Calculated properties

NiVTe2 in P-3m1 by DFT-r2SCAN -> volume of the unit cell (4 atoms) 85.00 Å³
NaSiBO4 in P6_3 by DFT-r2SCAN -> unit cell volume 429.7 Å³, number of formula units Z 6
Al6AsP5 in R3 by DFT-PBEsol -> cell volume (hexagonal axes) 750.6 Å³, number of formula units Z 3
Y4Ru2Ag in R-3m by PET-OMat-S (machine-learned potential) -> volume of the unit cell (hexagonal axes) 491.4 Å³, number of atoms in the cell 21, volume per atom 23.40 Å³
ZrHf2S2Se4 in C2 by r2SCAN+rVV10 -> unit cell volume (18 atoms) 441.8 Å³
AlHO in P2_13 by DFT-r2SCAN -> unit cell volume (12 atoms) 121.6 Å³
Cs2OsO2F4 in C2/m by DFT-r2SCAN -> unit cell volume 338.6 Å³, number of formula units Z 2
Sn2BrF3 in P2_13 by DFT-r2SCAN -> cell volume (Z = 4) 522.5 Å³
Pt3In in P6_3/mmc by DFT-PBEsol -> volume of the unit cell 128.0 Å³, number of atoms in the cell 8, volume per atom 16.00 Å³
Cs2MgSbI in Cc by PET-OMAD-S (machine-learned potential) -> unit cell volume 911.3 Å³, number of atoms in the cell 20
Ag2HgGeS3Te in Cm by DFT-PBEsol -> volume of the unit cell 386.7 Å³, number of formula units Z 2, volume per atom 24.17 Å³
orthorhombic SiSe2 in Ibam by PBEsol+D3(BJ) (remark: doubtful: it relaxed to a cell whose proportions differ from the given one's by over 8%) -> volume of the conventional unit cell (Z = 4) 295.3 Å³
MoTc4Si3 in Cmcm by DFT-r2SCAN -> unit cell volume 434.6 Å³, number of formula units Z 4, volume per atom 13.58 Å³
LuFeBC in Pm by DFT-r2SCAN -> unit cell volume (4 atoms) 48.84 Å³
Ti4C2GeSn in P-6m2 by PET-OMat-S (machine-learned potential) -> cell volume 113.9 Å³, number of formula units Z 1, volume per atom 14.24 Å³
PbHgTe2 in C2/m by MACE-MPA-0 (machine-learned potential) -> unit cell volume 518.5 Å³, number of atoms in the cell 16
L12 TiIr3 by DFT-r2SCAN -> unit-cell volume (4 atoms) 57.40 Å³
Ge3TiO8 in P2/m by DFT-r2SCAN -> volume of the conventional unit cell (12 atoms) 115.6 Å³
Br3F in Cmc2_1 by r2SCAN+D4 -> cell volume (16 atoms) 441.8 Å³, volume per atom 27.61 Å³
TaRhCoCd in I-4m2 by WC -> unit-cell volume (Z = 2) 117.7 Å³
RuO4 in C2/c by HSE06+D3 -> cell volume 327.6 Å³, number of atoms in the cell 20
Sc10Sn3Te3 in P-62m by DFT-r2SCAN -> unit cell volume 368.8 Å³, number of atoms in the cell 16
MnCoGe2 in P2_1/m by DFT-r2SCAN -> conventional cell volume (Z = 4) 241.8 Å³
Pb2MgIrO6 in P2_1/c by DFT-r2SCAN -> unit cell volume (Z = 2) 249.6 Å³, volume per atom 12.48 Å³